First-principles data

Within r²SCAN+D4, Ge<sub>2</sub>SeCl<sub>2</sub> (P-3m1, trigonal) is found to have a minimum energy spacing between the highest and second-highest valence bands near the band edge of 1.25 eV, a lowest hole effective mass in any crystal direction of 0.62 m0, a maximum eigenvalue of the hole effective-mass tensor of 1.34 m0, a vertical energy spacing from the valence band edge to the next band below of 1.47 eV and an avg. intralayer electron eff. mass of 0.23 m0.